Compound	Space group	Case	expt.	Theory	Bulk modulus K [GPa]
PdCr₂Se₄	Fd3̄m	-	-	DFT (r2SCAN)	81
Bi₃AsTe₂	C2/c	-	-	r²SCAN+rVV10	50
ordered Ba₁.₅Sr₀.₅Ni	C2/m	-	-	r²SCAN+rVV10	13
SrPd₃O₆	Cmmm	-	-	DFT (r2SCAN)	178
chalcopyrite lithium indium selenide	-	-	-	DFT (r2SCAN)	34
La3ScO6	Ia-3	-	-	DFT (r2SCAN)	124
Sc₉InAl₂	P4/mmm	-	-	DFT (r2SCAN)	66
Ti3Co2Cu3	P-62m	-	-	DFT-PBEsol	163
La₆Ag₅Al	Cmmm	-	-	DFT (r2SCAN)	53
Cu₄Mo₅O₁₇	P1̄	-	-	DFT (r2SCAN)	86
TaMoC	C2/m	-	-	DFT (r2SCAN)	272
ordered Ba₀.₂Sr₀.₈O	C2/m	-	-	DFT (r2SCAN)	88
HfTa₃C₂	P3̄m1	-	-	DFT (r2SCAN)	233
CrPdAgAu	Pmmm	-	-	SevenNet-l3i5 (machine-learned potential)	123
LiV₂O₅	Pmn2₁	-	-	r²SCAN+U	62
Sc₄FeRu₃	Im3̄m	-	-	MACE-MPA-0 (machine-learned potential)	133
NiMn₂Te₄	Fd3̄m	-	-	DFT (r2SCAN)	52
GaIn₄BAs₆	Cm	-	-	DFT-PBEsol	62
PuCl4F	I4/m	-	-	r²SCAN+rVV10	16
Al₃CrO₆	R3	-	-	r²SCAN+U	250
Ti₄FeAl₂O	P3̄m1	-	-	DFT (r2SCAN)	135
YPt₂Zn₅	Immm	-	-	DFT (r2SCAN)	103
YRuPdSi₂	I4̄m2	-	-	DFT-PBEsol	161
cubic strontium fluoride	Fm3̄m	fluorite (C1) input geometry	bulk modulus 69.1 GPa (isothermal, piston-cylinder compression)	DFT (r2SCAN)	75